Computed values

| formula | space group | functional | result |
|---|---|---|---|
| TiV5W6 | Immm | r2SCAN | 3d-projected local density of states at the Fermi level per eV per titanium atom 1.10; 3d-projected local density of states at the Fermi level per eV per vanadium atom 0.83; 5d-projected local density of states at the Fermi level per eV per tungsten atom 0.74 |
| Li2Sr3 | P42/mnm | r2SCAN | 4d-projected local density of states at the Fermi level per eV per strontium atom 0.82 |
| CaRh2Ga2 | P4/nmm | r2SCAN | 3d-projected local density of states at the Fermi level per eV per calcium atom 0.16; 4d-projected local density of states at the Fermi level per eV per rhodium atom 0.32; 4s-projected local density of states at the Fermi level per eV per gallium atom 0.051; 4p-projected local density of states at the Fermi level per eV per gallium atom 0.30 |
| Ba6PtRhSr2 | Fm-3m | r2SCAN | 5d-projected local density of states at the Fermi level per eV per barium atom 0.82; 4d-projected local density of states at the Fermi level per eV per strontium atom 0.91; 4d-projected local density of states at the Fermi level per eV per rhodium atom 0.12; 5d-projected local density of states at the Fermi level per eV per platinum atom 0.070 |